formula & symmetry & method & volume [Å³/atom] \\
\hline
PdPtAu$_{2}$ & #123 & r²SCAN & 16.2 \\
V$_{3}$GaC & #63 & r²SCAN & 12.0 \\
RbAuSeTe$_{2}$ & #15 & GGA-PBEsol & 33.1 \\
Ta$_{2}$P$_{2}$TeSe & #5 & HSE06 & 18.3 \\